Simulation summary

Nb2CuLaO7Cl in #55 | r2SCAN+U | Nb 4d orbital occupancy per atom: 2.5 | niobium 4d band centre (filled states only, valence band top at zero): -4.12 eV | O 2p orbital occupancy per atom: 4.8 | oxygen 2p band centre (filled states only, valence band top at zero): -2.70 eV | Cl 3p orbital occupancy per atom: 5.6 | chlorine 3p band centre (filled states only, valence band top at zero): -1.57 eV
BiAgSrTe3 in #11 | r2SCAN shifted to the HSE06 gap+SOC | refractive index n along [010] at λ = 589 nm: 3.96 | principal refractive index at 589 nm (28° from a): 4.08 | 589 nm refractive index for polarization 15° off the c-axis: 4.75
InMg2Ca8 in #44 | DFT (r2SCAN) | free-carrier plasma frequency: 2.32 eV | root-mean-square Fermi velocity: 2.86 ×10⁵ m/s | λ × ρ0: 28.1 ×10⁻¹⁶ Ω m² | min. plasma freq.: 2.11 eV | highest plasma frequency ωp in any direction: 2.61 eV | resistivity–mean free path product along the best axis: 23.3 ×10⁻¹⁶ Ω m²
K3CeY2Se6 in C2/m | hybrid DFT (HSE06) | theoretical bandgap: 2.83 eV
BeSrSbH in #156 | hybrid DFT (HSE06) | theoretical lowest direct band-gap energy E_dir: 2.762 eV
AgPt2PdMg4 in #166 | DFT (r2SCAN) | modulus of rigidity (G): 31.0 GPa | Young's modulus of elasticity: 84.8 GPa | transverse contraction ratio: 0.37 | volumetric mass density: 9.06 g/cc | K: 108 GPa | universal elastic anisotropy (AU): 7.1
I41/amd ScVO4(101) on I41/a BaWO4(001) | r2SCAN+rVV10 with HSE06 band edges | valence band offset ΔEv (positive if lower in BaWO4): 0.798 eV | conduction band offset ΔEc (positive if lower in BaWO4): -1.28 eV
Co4Cu3 in I4/mmm, -2% uniaxial strain along [100] | hybrid DFT (HSE06) | theoretical bandgap: 0.00 eV
TiLa2O5 in #36 | hybrid DFT (HSE06) | theoretical bandgap: 4.69 eV
cubic Pt(110)/cubic CuBr(110) interface | r2SCAN+rVV10 (remark: this method failed a lab check: work of separation) | ideal work of separation (W_sep): 1.53 J/m²
Sc6SbSe3 in #11 | DFT (r2SCAN) | volumetric mass density: 4.66 g/cc | energy relative to competing phases: 94 meV/atom | E_coh per atom: 4.71 eV/atom | density of states at the Fermi energy: 0.61 per eV per atom
Cu4InSn2Bi in Pmm2 | DFT-PBEsol | mean density of states in a window of roughly ±0.4 eV centred on EF: 0.333 states/eV per atom | Voigt–Reuss–Hill shear modulus: 36.07 GPa | E_Hill: 95.17 GPa | Γ-point frequency of the computational cell's topmost phonon branch: 233.6 cm-1 | enthalpy of mixing ΔH_mix from the Pmm2 end members Cu4Sn3Bi and Cu4In3Bi: -9.510 meV/atom | Voigt-Reuss-Hill Poisson ratio ν_VRH: 0.319
HfRuP in Pnma | Eliashberg theory (on r2SCAN's linear response, with PBEsol's spin-orbit correction) | ξ_clean (r²SCAN, incl. spin-orbit coupling correction, if any): 16 nm | λ × mean-squared phonon energy from r2SCAN (SOC correction included, if any): 468 meV²
AlAgSiSe4 in #82 | r2SCAN+rVV10 | Pugh's ductility index (B/G): 2.03 | longitudinal sound velocity vL: 3.82 km/s | shear sound velocity: 2.08 km/s | Debye sound velocity vD: 2.32 km/s | Debye temperature: 239 K | κph,min: 0.53 W/(m K)
Cu3Ni in #123 | hybrid DFT (HSE06) | mean density of states in a window of roughly ±0.2 eV centred on EF: 0.337 states/eV per atom | average Fermi velocity: 8.389 10⁵ m/s
GaSiTe in #166 | r2SCAN and r2SCAN+rVV10 | highest polar LO phonon frequency: 341 cm-1
Si0.75Mg0.16Sc0.09OxNy glass (N/(N+O) = 0.21) | DFT (r2SCAN) (remark: a learned potential made the glass) | formation energy per atom (ΔEf): -2.527 eV/atom
MnCa2N3 in #64 | DFT (r2SCAN) | mean Bader charge on calcium atoms: 1.49 e | mean Bader charge on manganese atoms: 1.52 e | mean Bader charge on nitrogen atoms: -1.50 e
Al7P4Sb2As in P1 | DFT (r2SCAN) | formation energy: -0.56 eV/atom
Zn2Sr2O2SeS in #156, hole carriers | r2SCAN+SOC | Seebeck coefficient at 600 K and a carrier concentration of 1e+18 cm⁻³: 550 uV/K | Seebeck coefficient at 600 K and a carrier concentration of 1e+19 cm⁻³: 353 uV/K | Seebeck coefficient at 600 K and a carrier concentration of 1e+20 cm⁻³: 171 uV/K | Seebeck coefficient at 600 K and a carrier concentration of 1e+21 cm⁻³: 67 uV/K
Sc3InS6 in R3 | derived from AMSET without the carriers' screening of phonons (r2SCAN's bands fitted to HSE06's, with spin-orbit coupling), and from the phonons' Boltzmann equation (r2SCAN+rVV10) | maximum p-type thermoelectric figure of merit at 600 K (κL scaled from 300 K): 0.192
rock-salt HgS in Fm-3m | HSEsol | mean density of states in a window of roughly ±0.2 eV centred on EF: 0.331 states/eV per atom | average Fermi velocity: 5.681 10⁵ m/s
Np3YLi4Se8 in #166 | DFT (r2SCAN) | magnetic moment on the neptunium atom: 3.73 μB
cubic Al(100)/tetragonal BiOI(001) interface | r2SCAN+rVV10 | shortest nearest-neighbor distance across the interface: 3.52 Å | interface dipole potential: -0.239 eV
W2Ti(1 0 1) surface in #139, 11.9 Å film | hybrid DFT (HSE06) | mean density of states in a window of roughly ±0.2 eV centred on EF: 0.590 states/eV per atom
C17H9ClN2O2 in #2 | r2SCAN+rVV10 | hole effective mass at 16° from [10−1]: 3.3 m_0 | mh* (15° from b*): 37 m_0
CoTiB in #189 | DFT (r2SCAN) | imaginary part of the interband dielectric function at 0.5 eV: 33 | imaginary part of the interband dielectric function at 0.75 eV: 32 | imaginary part of the interband dielectric function at 1 eV: 30 | imaginary part of the interband dielectric function at 1.25 eV: 25 | imaginary part of the interband dielectric function at 1.5 eV: 27 | imaginary part of the interband dielectric function at 2 eV: 24
Ni2PtZn in I4/mmm | DFT (r2SCAN) | magnitude of CQ(Zn): 7.58 MHz | frequency of the uppermost Zn NQR line: 2.27 MHz
BeHfGe in #187 | DFT-PBEsol | net magnetic moment μ: 0.00 Bohr magnetons per atom
MoO8P2 in #12 | r2SCAN+rVV10 and r2SCAN | frequency ω of the strongest infrared-active mode: 929 cm-1 | IR intensity of the most intense mode: 3380 km/mol | total infrared absorption intensity: 15756 km/mol | highest polar LO phonon frequency: 1363 cm-1
Eu2Ba3Si2N6 in #15 | r2SCAN shifted to the HSE06 gap | theoretical absorption onset relative to the band gap: 0.07 eV | absorption threshold for vertical transitions at α = 10 μm⁻¹: 1.43 eV | α_direct at λ = 589 nm: 15 per μm | ideal solar cell efficiency for a 0.5 μm thick absorber with direct absorption only: 31.0 %
HgIn2Se4 in I-4, (100) surface | HSE06, as a correction to r2SCAN+rVV10 (remark: about 0.3 eV less on a face of like energy) | HSE06 ionization potential of the most stable surface: 6.65 eV | depth of the HSE06 conduction band minimum below the vacuum level: 5.20 eV